| formula | space group | method | shortest Nb–Ru bond length [Å] | shortest Mg–Ru bond length [Å] |
|---|---|---|---|---|
| MgNb2Ru3 | P4/mmm | r2SCAN | 2.62 | 2.80 |